Compound & Space group & System & Method & Result \\
\hline
C$_6$H$_3$ClN$_2$O$_4$ & P2$_1$2$_1$2$_1$, orthorhombic & - & r²SCAN + spin-orbit coupling & energy separation of the spin-split valence bands 0.00 meV; CB spin splitting 1 meV \\
Cu$_2$Al$_2$TeS$_3$ & C2, monoclinic & interstitial hydrogen (H$_{i}$) & r²SCAN with HSE06 band edges & no. of unpaired electrons for defect charge +1 0.00; no. of unpaired electrons for defect charge 0 1; no. of unpaired electrons for defect charge -1 0.00 \\
KTaB$_2$O$_6$ & Pmn2$_1$, orthorhombic & - & DFT (r2SCAN) & B–O nearest-neighbor distance 1.35 Å; Ta–O nearest-neighbor distance 1.84 Å; K–O nearest-neighbor distance 2.84 Å \\
Cu$_5$AgSi & P4/mmm, tetragonal & - & r²SCAN+SOC & volume 13.3 A^3/atom \\
YCoSi & I4/mmm, tetragonal & - & r²SCAN + spin-orbit coupling & m$_{orb}$(Co) for M ∥ c 0.030 Bohr magnetons \\
CsLi$_2$BiI$_6$ & R$\bar{3}$, rhombohedral & - & r²SCAN+rVV10 & energy separation ΔE to the next valence band 0.04 eV \\
BaCa$_2$RhO$_5$ & Immm, orthorhombic & - & DFT (r2SCAN) & formation energy from the elements -2.45 eV per atom \\
Zr$_2$Cr$_4$Si$_5$(0 1 0) surface & Ibam, orthorhombic & outermost layer Si, subsurface Cr & DFT (r2SCAN) & work function 4.97 eV \\